DFT results

| crystal | space group | functional | result |
|---|---|---|---|
| tetragonal Bi2PuO4Cl | P4/mmm, No. 123 | DFT-r2SCAN | energy above hull 45 meV/atom; cohesive energy 4.66 eV/atom; states at Fermi level 0.21 per eV per atom; unenhanced Sommerfeld coefficient 3.92 mJ/(mol K²); density 9.20 g/cm³; formation energy with spin-orbit coupling -2.002 eV/atom |
| hexagonal V12Al3C8 | P63/mcm, No. 193 | DFT-r2SCAN | energy above hull 0.0 meV/atom; cohesive energy 6.19 eV/atom; states at Fermi level 0.45 per eV per atom; unenhanced Sommerfeld coefficient 24.6 mJ/(mol K²); density 5.28 g/cm³ |
| tetragonal LaSnSb2 | P4/nmm, No. 129 | r2SCAN+rVV10 | energy above hull 115 meV/atom; cohesive energy 3.99 eV/atom; states at Fermi level 0.54 per eV per atom; unenhanced Sommerfeld coefficient 5.12 mJ/(mol K²); density 7.09 g/cm³; formation energy with spin-orbit coupling -0.671 eV/atom |
| tetragonal Rb5ZnO2Te | P4/mmm, No. 123 | r2SCAN+rVV10 | energy above hull 14 meV/atom; cohesive energy 2.77 eV/atom; states at Fermi level 0.10 per eV per atom; unenhanced Sommerfeld coefficient 2.07 mJ/(mol K²); density 3.62 g/cm³; formation energy with spin-orbit coupling -1.210 eV/atom |
| rhombohedral MgPd3Sn3 | R-3, No. 148 | DFT-r2SCAN | energy above hull 45 meV/atom; cohesive energy 3.89 eV/atom; states at Fermi level 0.25 per eV per atom; unenhanced Sommerfeld coefficient 4.20 mJ/(mol K²); density 8.05 g/cm³; formation energy with spin-orbit coupling -0.489 eV/atom |
| hexagonal BaAgAu | P-6m2, No. 187 | DFT-r2SCAN | energy above hull 0.0 meV/atom; cohesive energy 3.36 eV/atom; states at Fermi level 0.30 per eV per atom; unenhanced Sommerfeld coefficient 2.16 mJ/(mol K²); density 8.46 g/cm³; formation energy with spin-orbit coupling -0.573 eV/atom |
| tetragonal Ba3CaMg4 | P4/mmm, No. 123 | DFT-r2SCAN | energy above hull 33 meV/atom; cohesive energy 1.93 eV/atom; states at Fermi level 0.79 per eV per atom; unenhanced Sommerfeld coefficient 14.88 mJ/(mol K²); density 2.91 g/cm³ |
| monoclinic SnVTe4 | C2/m, No. 12 | r2SCAN+rVV10 | energy above hull 92 meV/atom; cohesive energy 3.35 eV/atom; states at Fermi level 0.46 per eV per atom; unenhanced Sommerfeld coefficient 6.54 mJ/(mol K²); density 6.42 g/cm³; formation energy with spin-orbit coupling -0.284 eV/atom |